vdW-DF3-opt2 run on Sc₃BrCl₂I₆ in Cm finished: V/N = 40.9 A^3/atom